With RPBE, we obtain for neutral antisite Zn on the Mg sublattice in ZnMgO2 [P-6m2, #187] (32-atom cell, from the pure elements) (remark: doubtful: it includes the strain energy of another functional's geometry) a formation energy E_f of 2.51 eV.